{"formula": "HfFe4Pd", "sg": "F-43m", "xc": "PBEsol+DMFT", "linear specific heat coefficient γ [mJ/(mol K²)]": 180.84}
{"formula": "Ta2NiAs", "sg": "P21/m", "xc": "PBEsol+DMFT", "linear specific heat coefficient γ [mJ/(mol K²)]": 4.812}
{"formula": "Sc2TaRu3", "sg": "Cmmm", "xc": "DFT-r2SCAN", "energy above hull (E_hull) [meV/atom]": 6, "cohesive energy (E_coh) [eV/atom]": 6.50, "N(E_F) [per eV per atom]": 0.28, "band-structure Sommerfeld coefficient γ_band [mJ/(mol K²)]": 3.90, "density ρ [g/cm3]": 9.89, "spin-orbit-corrected formation energy per atom [eV/atom]": -0.682}
{"formula": "VNi5", "sg": "Cmmm", "xc": "PBEsol+DMFT", "linear specific heat coefficient γ [mJ/(mol K²)]": 18.912}
{"formula": "amorphous Fe78P12B10", "xc": "DFT-r2SCAN", "remark": "a learned potential made the glass", "vibrational entropy at 300 K [k_B per atom]": 3.18, "zero-point energy [meV/atom]": 45.0}
{"formula": "Ca8PdPt5", "sg": "I-4", "xc": "DFT-r2SCAN", "energy above hull (E_hull) [meV/atom]": 66, "cohesive energy (E_coh) [eV/atom]": 4.34, "N(E_F) [per eV per atom]": 0.33, "band-structure Sommerfeld coefficient γ_band [mJ/(mol K²)]": 11.1, "density ρ [g/cm3]": 6.99, "spin-orbit-corrected formation energy per atom [eV/atom]": -0.768}
{"formula": "PdV2Se4S2", "sg": "C2/m", "xc": "r²SCAN+rVV10", "energy above hull (E_hull) [meV/atom]": 87, "cohesive energy (E_coh) [eV/atom]": 4.15, "N(E_F) [per eV per atom]": 0.24, "band-structure Sommerfeld coefficient γ_band [mJ/(mol K²)]": 5.04, "density ρ [g/cm3]": 5.63}
{"formula": "ZrOSe", "sg": "P4/nmm", "xc": "DFT-r2SCAN", "minimum optical phonon frequency ω_min at the Γ point (imaginary modes negative) [1/cm]": 147.8, "α_V/3 (300 K) [10⁻⁶/K]": 9.888, "CTE perpendicular to c at 300 K [10⁻⁶/K]": 6.646, "c-axis coefficient of thermal expansion (CTE) at 300 K [10⁻⁶/K]": 16.37, "Grüneisen γ(300 K)": 1.849, "C_p(300 K) [J/(mol K)]": 65.07}